Computed values

[LDA (VWN)] A15 Mo3Si [Pm-3n]: density of states within about 0.4 eV of the Fermi energy = 0.493 states/eV per atom
[HSE06] Ni2RuW [I-4m2, #119], Au on the Ru site (AuRu), 1 in every 8 substituted: density of states within about 0.4 eV of the Fermi energy = 0.492 states/eV per atom
[HSE06] nine-layer rhombohedral barium ruthenium trioxide, ε_[11-20] = -2.4%, uniaxial (remark: doubtful: the average over energy may be far from the value at the Fermi level itself, and can even change the other way): density of states within about 0.4 eV of the Fermi energy = 0.355 states/eV per atom
[HSEsol] CaMg8Rh4 [C2/m]: density of states within about 0.4 eV of the Fermi energy = 0.331 states/eV per atom
[MS-PBEl] AsPTe4Y6 [P21/m, #11], 2/2 SL: density of states within about 0.4 eV of the Fermi energy = 0.472 states/eV per atom
[r²SCAN] AgCo4Cu [P4/nmm, #129], 2/2 SL: density of states within about 0.4 eV of the Fermi energy = 0.713 states/eV per atom, spin polarisation of the electronic states near the Fermi level = -64.63 %, largest single-site spin moment (m_max) = 1.890 μB
[HSE06] S7Sn3TeZr [P3m1, #156]: density of states within about 0.4 eV of the Fermi energy = 0.114 states/eV per atom
[HSE06] Co3FeNi3Pt [R-3m, #166], neutral antisite Co on the Pt sublattice (CoPt), 32 atoms per supercell: density of states within about 0.4 eV of the Fermi energy = 0.260 states/eV per atom, spin polarisation of the electronic states near the Fermi level = -29.07 %, M_tot per cell = 50.89 μB, largest single-site spin moment (m_max) = 3.391 μB